{"compound": "HgTe2Zn", "space_group": "R3m", "method": "DFT-HSE06", "calculated direct gap Eg^dir [eV]": 0.85}
{"compound": "Ba2HgSn", "space_group": "Fm-3m", "method": "DFT-HSE06", "calculated direct gap Eg^dir [eV]": 0.48}
{"compound": "CsCuPRb", "space_group": "Ama2", "method": "DFT-HSE06", "calculated direct gap Eg^dir [eV]": 1.85}
{"compound": "BaPdCl6", "space_group": "R-3m", "method": "DFT-HSE06", "calculated direct gap Eg^dir [eV]": 1.73}